DFT results

Crystal & Symmetry & Method & Result \\
\hline
monoclinic BiScO4 & P2/c & r²SCAN & m_h* (29° from a) 2.0 m_e; m_h* along b 3.6 m_e; hole effective mass at 29° from the normal to the ab plane 5.1 m_e \\
tetragonal Rb2PdBr4Cl2 & I4/mmm & r²SCAN+rVV10 & effective hole mass parallel to the ab plane 0.72 m_e \\
Gd3SbO3 & C2/m & r²SCAN & m_h* along b 0.13 m_e; hole eff. mass (8° from [101]) 4.0 m_e; [10−1] hole mass 7.3 m_e \\
RbLiThO3 & Cmcm & r²SCAN & m*_h,∥c 0.65 m_e; hole effective mass along [100] 2.1 m_e \\
rhombohedral Li3VO4·6H2O & R3 & r²SCAN & effective hole mass parallel to the ab plane 29 m_e; m*_h,∥c 28 m_e \\
C10H10AgBF4N4S & P21212 & r²SCAN+rVV10 & m_h* along b 10 m_e; hole effective mass along [100] 12 m_e; m*_h,∥c 21 m_e \\
Cs3Rb3Zn2O5 & Cm & r²SCAN & hole eff. mass (20° from [101]) 10 m_e; m_h* along b 20 m_e \\
monoclinic V(PO4)Cl & C2/c & r²SCAN+U & hole eff. mass (12° from [10−1]) 4.9 m_e; m_h* along b 5.3 m_e; hole eff. mass (14° from [101]) 17 m_e \\
triclinic C32H34N2O2S2 & P-1 & r²SCAN+rVV10 & m_h* (16° from a) 2.9 m_e; m_h* (17° from b*) 6.7 m_e \\
LiAl5Se8 & P-42m & r²SCAN+rVV10 & effective hole mass parallel to the ab plane 0.70 m_e \\
BiMg2HfO6 & R3 & r²SCAN & effective hole mass parallel to the ab plane 4.8 m_e; m*_h,∥c 5.3 m_e \\
tetragonal BaCaMn2O5 & P4/mmm & r²SCAN+U & effective hole mass parallel to the ab plane 5.1 m_e; m*_h,∥c 1.9 m_e \\
monoclinic Na2CuNiF6 & P2_1/c & r²SCAN+U & hole effective mass perpendicular to the ab plane 14 m_e; m_h* along b 21 m_e; hole effective mass along [100] 30 m_e \\
triclinic C14H15N5O4 & P-1 & r²SCAN+rVV10 & hole effective mass along [100] 1.2 m_e \\
triclinic YPSe2S2 & P-1 & r²SCAN+rVV10 & hole eff. mass (20° from [011]) 1.0 m_e; hole eff. mass (14° from [11−1]) 1.5 m_e; hole eff. mass (20° from [101]) 3.5 m_e \\
triclinic GaC4N2H4I3 & P-1 & r²SCAN+rVV10 & m_h* (8° from a) 0.97 m_e; hole effective mass at 18° from the c axis 5.5 m_e \\
monoclinic K2PbPuSe4 & P2/m & r²SCAN+rVV10 & m_h* (7° from a) 0.52 m_e; m_h* along b 1.7 m_e; hole effective mass at 7° from the normal to the ab plane 4.1 m_e \\
orthorhombic KNb3O8 & Cmcm & r²SCAN & hole effective mass along [100] 3.2 m_e; m*_h,∥c 7.6 m_e \\
monoclinic CuP2TeO8 & P2_1/m & r²SCAN & m_h* along b 1.7 m_e; hole effective mass at 9° from the normal to the ab plane 11 m_e; m_h* (9° from a) 21 m_e \\
monoclinic LiAc2WO6 & P2_1/c & r²SCAN+U & m_h* along b 12 m_e; hole effective mass at 14° from the a* axis 15 m_e; hole effective mass at 14° from the c axis 45 m_e \\
orthorhombic Ba3P2O & Pbam & r²SCAN+rVV10 & m_h* along b 0.47 m_e; hole effective mass along [100] 0.47 m_e; m*_h,∥c 4.0 m_e \\
BaMn(AsO4)2 & C2/m & r²SCAN+U & m_h* along b 3.4 m_e; m_h* (6° from a) 6.0 m_e; hole effective mass at 6° from the normal to the ab plane 39 m_e \\
SiO2 & C2/c & r²SCAN & hole effective mass at 14° from the a* axis 3.5 m_e; m_h* along b 9.3 m_e; hole effective mass at 14° from the c axis 14 m_e \\
C10H14N2O4Se & P21 & r²SCAN+rVV10 & m_h* along b 11 m_e; hole effective mass at 10° from the a* axis 40 m_e \\